Calculated properties

* Cu7Ti3 (C2/m, no. 12): MACE-MPA-0 (machine-learned potential) unit cell volume (20 atoms) 273.3 Å³
* ordered Ba0.25Ca0.75O2 (P2/c, no. 13): r²SCAN unit-cell volume (24 atoms) 327.6 Å³, volume per atom 13.65 Å³
* Ba3In2S5Cl2 (Amm2): r²SCAN cell volume 695.8 Å³, number of atoms in the cell 24
* ScYRb2Se4 (P2/m, no. 10): HSE06 unit cell volume (8 atoms) 233.5 Å³
* Al4Au7Y3 (C2/m, no. 12): r²SCAN unit cell volume 543.2 Å³, number of formula units Z 2
* BaCu2Se2 (I4/mmm): r²SCAN volume of the unit cell (10 atoms) 215.0 Å³, volume per atom 21.50 Å³
* GeSi5 (P3m1, no. 156): HSE06 unit cell volume 122.7 Å³, number of formula units Z 1
* HfCo2P2 (I4/mmm): r²SCAN cell volume 125.5 Å³, number of atoms in the cell 10
* antifluorite magnesium stannide (Fm-3m, no. 225): PBE0 unit cell volume 309.0 Å³, number of atoms in the cell 12
* Ag5Zn2Al2 (P-1): r²SCAN conventional cell volume 147.4 Å³, number of atoms in the cell 9
* Zr2HfO6 (I4/mmm, no. 139): PET-OMAD-S (machine-learned potential) unit-cell volume (Z = 2) 193.1 Å³
* Sc2CrF9 (P-3m1): r²SCAN cell volume V 185.2 Å³, number of atoms in the cell 12